First-principles data

## WPtHg in P4/nmm, on the lattice of WPtAg
HISS results
density of states N(E) averaged over approximately E<sub>F</sub> ± 0.2 eV: 0.373 states/eV per atom